DFT results

At the r2SCAN+U level, Fe2Cr3O8 [P63mc] shows a volume of the unit cell (26 atoms) of 269.9 Å³.
At the PET-OMat-S+D3(BJ) (machine-learned potential) level, wurtzite ZnSe [P63mc] shows a unit cell volume of 90.74 Å³ and a number of formula units Z of 2.
At the r2SCAN+D3(BJ)-ATM level, Sr4RhAg [C2/c] shows a cell volume V of 831.5 Å³, a number of atoms in the cell of 24 and a volume per atom of 34.65 Å³.
At the r2SCAN+rVV10 level, PbZrCl2 [P-3m1] shows a volume of the unit cell (Z = 2) of 200.7 Å³.
According to DFT-r2SCAN, ZrAg5 [Cmmm] has a conventional cell volume (12 atoms) of 218.5 Å³ and a volume per atom of 18.21 Å³.
According to HSE03, Y3AgAl3Ge2 [P-62m] has a conventional cell volume (9 atoms) of 183.8 Å³ and a volume per atom of 20.42 Å³.
At the DFT-PBEsol level, MgMo2S4 [Fd-3m] shows a conventional cell volume of 1037 Å³ and a number of formula units Z of 8.
At the r2SCAN+rVV10 level, BaSnS3 [Pnma] shows a unit-cell volume (20 atoms) of 488.6 Å³ and a volume per atom of 24.43 Å³.